Calculated properties

[r²SCAN+rVV10 and r²SCAN] K3Al2As3 [#11]: effective longitudinal optical phonon frequency = 22 meV